DFT results

DFT (r2SCAN) predicts that LiBC3 [Pmm2] has a net magnetic moment per formula unit of 0.00 μB.
DFT (PBE) predicts that YIr3B2 [P6/mmm] has a magnetic moment of 0.00 μB per formula unit.
r²SCAN+rVV10 predicts that Bi2GeI2 [R-3m] has a total magnetic moment of 0.00 μB per formula unit.
hybrid DFT (HSE06) gives RhCo7 [P-6m2] a total spin moment of 14.6 μB per formula unit.
r²SCAN+rVV10 predicts that C16H6O10V2 [No. 98] has a total magnetic moment of 1.00 μB/formula unit.
DFT (r2SCAN) predicts that BeAl2SiO6 [No. 33] has a magnetic moment per formula unit of 0.00 μB.
LAK predicts that HgFeC4N4S4 [No. 82] (remark: other calculations of this phase find no net moment) has a net magnetic moment per formula unit of 4.00 μB.
DFT (PBEsol) gives Fe2CoSi [No. 139] (remark: another spin order may be lower) a magnetic moment per formula unit of 4.26 μB.